Computed values

Zn5In4Ga4S17 (I-4)
functional: r²SCAN+rVV10
unit-cell volume (Z = 2): 1315 Å³
volume per atom: 21.92 Å³

ZrFe5Al7 (Imm2)
functional: r²SCAN
unit cell volume (26 atoms): 364.3 Å³